hexagonal CrMoC2 [P-6m2]; HSEsol; cell volume (Z = 1) 35.81 Å³
tetragonal LiNiVO4 [P4122]; r2SCAN+U; unit cell volume (Z = 4) 275.2 Å³
rhombohedral InAlO3 [R3c]; r2SCAN meta-GGA; unit-cell volume (hexagonal axes) 305.2 Å³; number of atoms in the cell 30
trigonal K2Ta2WO9 [P31m]; r2SCAN meta-GGA; unit cell volume 558.6 Å³; number of formula units Z 3; volume per atom 13.30 Å³
rhombohedral Al2S3 [R-3]; r2SCAN meta-GGA; unit cell volume (hexagonal axes) 528.2 Å³; number of atoms in the cell 30
trigonal CaTa2C3 [P-3m1]; r2SCAN meta-GGA; unit cell volume 74.94 Å³; number of formula units Z 1
rhombohedral KNa2P [R3m]; WC; conventional cell volume (hexagonal axes, Z = 3) 359.9 Å³; volume per atom 29.99 Å³
monoclinic Y2NiCrO6 [P21/c]; r2SCAN+U; conventional cell volume (Z = 2) 218.4 Å³
cubic Laves phase EuAl2; r2SCAN meta-GGA; unit cell volume 520.1 Å³; number of atoms in the cell 24; volume per atom 21.67 Å³
Ba4PdO6 [R-3c]; r2SCAN meta-GGA; volume of the unit cell (hexagonal axes, Z = 6) 1150 Å³; volume per atom 17.43 Å³
tetragonal MgCu2I4 [I-42m]; DFT (PBEsol); unit cell volume 436.0 Å³; number of atoms in the cell 14; volume per atom 31.14 Å³
rhombohedral Al6PAs5 [R3]; MACE-MPA-0 (machine-learned potential); unit cell volume (hexagonal axes) 830.0 Å³; number of atoms in the cell 36; volume per atom 23.06 Å³
orthorhombic CuGaS2 [Ama2]; WC; cell volume V 597.2 Å³; number of formula units Z 8
tetragonal Zr2Ni [I4/mcm]; DFT (PBEsol); cell volume V (Z = 4) 212.2 Å³; volume per atom 17.69 Å³
monoclinic Mg18In11 [Cm]; r2SCAN meta-GGA; unit cell volume (Z = 2) 1339 Å³
CoRh5Ir4 [P4/mmm]; r2SCAN meta-GGA; cell volume V (10 atoms) 136.9 Å³; volume per atom 13.69 Å³
trigonal Pb4Sn2S3Te3 [P3m1]; DFT (PBEsol); cell volume (12 atoms) 343.1 Å³
orthorhombic PtRh2Ni3Al6 [Pmm2]; PET-MAD-S 1.6 (machine-learned potential); cell volume (Z = 1) 154.0 Å³
rhombohedral Bi [R-3m]; r2SCAN meta-GGA; unit-cell volume (hexagonal axes, 6 atoms) 219.3 Å³
monoclinic TaMo2ReS8 [P2/m]; DFT-LDA; volume of the conventional unit cell 199.7 Å³; number of formula units Z 1
cubic Ba2ZrTiO6 [Fm-3m]; r2SCAN meta-GGA; unit cell volume 549.4 Å³; number of atoms in the cell 40
rhombohedral Te2Se [R3m]; PET-OMat-S+D3(BJ) (machine-learned potential); volume of the unit cell (hexagonal axes, 9 atoms) 264.7 Å³
trigonal InGaSb2 [P3m1]; DFT (PBE); cell volume V 266.1 Å³; number of formula units Z 2
triclinic Ta2NO7 [P-1]; r2SCAN+rVV10; unit cell volume (80 atoms) 1064 Å³
monoclinic InGaSe3 [C2/m]; rVV10; conventional cell volume (20 atoms) 548.7 Å³; volume per atom 27.43 Å³
tetragonal NiAgCu2 [I-4m2]; r2SCAN+rVV10; conventional cell volume 99.33 Å³; number of formula units Z 2; volume per atom 12.42 Å³
hexagonal GdPtGe [P-6m2]; r2SCAN meta-GGA; unit cell volume (6 atoms) 121.7 Å³
LiAlO2 [P41212]; DFT (PBEsol); cell volume V (Z = 4) 167.3 Å³
rhombohedral Ge4SF6 [R3]; rVV10; cell volume (hexagonal axes) 570.9 Å³; number of formula units Z 3
orthorhombic LaYInGe [Amm2]; HSE06 hybrid DFT; unit-cell volume (Z = 2) 222.3 Å³
orthorhombic LiSr3Cd [Cmcm]; r2SCAN+rVV10; unit cell volume 765.8 Å³; number of atoms in the cell 20
tetragonal SrMgGaGe2 [I-4m2]; DFT (PBEsol); unit cell volume 219.6 Å³; number of formula units Z 2